Calculated properties

Compound & Symmetry & Theory & Result \\
\hline
SnAg3Te4 & Pmn2_1 & r2SCAN+rVV10 & energy above hull 51 meV/atom; cohesive energy 2.96 eV/atom; states at Fermi level 0.47 per eV per atom; unenhanced Sommerfeld coefficient 8.80 mJ/(mol K²); density 6.17 g/cm³; formation energy with spin-orbit coupling -0.083 eV/atom \\
CoTb2Ge2 & C2/m & r2SCAN & energy above hull 26 meV/atom; states at Fermi level 0.47 per eV per atom; unenhanced Sommerfeld coefficient 5.60 mJ/(mol K²); density 8.69 g/cm³; net moment without 4f moments 0.00 μB per formula unit \\
RhRu2V & P4/mmm & r2SCAN & energy above hull 63 meV/atom; cohesive energy 5.88 eV/atom; states at Fermi level 0.93 per eV per atom; unenhanced Sommerfeld coefficient 8.76 mJ/(mol K²); density 11 g/cm³ \\
CaMnCuGe2 & I-4m2 & r2SCAN & energy above hull 13 meV/atom; cohesive energy 3.85 eV/atom; states at Fermi level 0.21 per eV per atom; unenhanced Sommerfeld coefficient 2.45 mJ/(mol K²); density 5.54 g/cm³ \\
GaZn2Mg6 & Immm & r2SCAN & energy above hull 38 meV/atom; cohesive energy 1.86 eV/atom; states at Fermi level 0.33 per eV per atom; unenhanced Sommerfeld coefficient 7.02 mJ/(mol K²); density 3.22 g/cm³ \\
Pd5MgY4 & P4/mmm & r2SCAN & energy above hull 36 meV/atom; cohesive energy 4.71 eV/atom; states at Fermi level 0.46 per eV per atom; unenhanced Sommerfeld coefficient 10.7 mJ/(mol K²); density 7.44 g/cm³ \\
Gd5Mg3 & P4/mmm & r2SCAN & energy above hull 5 meV/atom; cohesive energy 3.22 eV/atom; states at Fermi level 0.70 per eV per atom; unenhanced Sommerfeld coefficient 13.20 mJ/(mol K²); density 5.96 g/cm³ \\
Sc2PdGa & P4/mmm & r2SCAN & energy above hull 4 meV/atom; cohesive energy 4.54 eV/atom; states at Fermi level 0.47 per eV per atom; unenhanced Sommerfeld coefficient 4.40 mJ/(mol K²); density 6.04 g/cm³ \\